In experiments on CdS (F-43m), the band gap is 2.42 eV (sphalerite, 298 K).
Task: estimate the DFT (r2SCAN) result for cubic CdS in F$\bar{4}$3m, #216.
Answer: bandgap at 300 K computed with the r²SCAN functional 1.35 eV